Calculated properties

AlCaSiN3 (P21) / PET-MAD-S 1.6 (machine-learned potential) / softest optical mode frequency at q = 0 (negative if unstable) 184.2 cm^-1
Nb2Mg3O8 (C2/m), ε = -4.5% along [001], all other strain components zero / MACE-MPA-0 (machine-learned potential) / softest optical mode frequency at q = 0 (negative if unstable) 116.2 cm^-1